Crystal, Symmetry, Method, Result
CaAu4In2, I4/mmm, PBEsol, cell volume V (14 atoms) 282.9 Å³; volume per atom 20.21 Å³
In4GaAlP6, P3m1, PET-MAD-S 1.6 (machine-learned potential), conventional cell volume 286.8 Å³; number of atoms in the cell 12
Li2Co3MnO6, C2/m, r2SCAN+U, unit cell volume (24 atoms) 214.6 Å³
α-TeO2, P41212, PET-OMat-S (machine-learned potential), cell volume V (12 atoms) 189.1 Å³; volume per atom 15.76 Å³